First-principles data

According to r2SCAN, In₂GaTe₂Se (P3̄m1) has a ħω_p (directional average) of 5.863 eV, an in-plane Drude plasma frequency of 5.976 eV, an intraband plasma energy for polarisation parallel to the c axis of 5.630 eV, a product of resistivity and electron mean free path, averaged over directions of 13.34 10⁻¹⁶ Ω m², a basal-plane resistivity scaling figure of merit (ρ0λ) of 12.94 10⁻¹⁶ Ω m² and a (ρλ)_c of 14.22 10⁻¹⁶ Ω m².

According to PBEsol, Au₃In₂Sn (R32) has a ħω_p (directional average) of 7.205 eV, an in-plane Drude plasma frequency of 6.749 eV, an intraband plasma energy for polarisation parallel to the c axis of 8.040 eV, a product of resistivity and electron mean free path, averaged over directions of 10.39 10⁻¹⁶ Ω m², a basal-plane resistivity scaling figure of merit (ρ0λ) of 11.84 10⁻¹⁶ Ω m² and a (ρλ)_c of 8.340 10⁻¹⁶ Ω m².

According to PBEsol, TiWB (Cmcm) (remark: doubtful) has a ħω_p (directional average) of 4.826 eV.